Calculated properties

At the GGA-PBEsol level, PtAgCu2 (R-3m) shows a K_0 of 177 GPa.

According to WC, a (110) slab of NbWGe4 (niobium tungsten germanide) (C2/m, monoclinic) (12.4 Å thick layer) has a work function φ of 4.75 eV.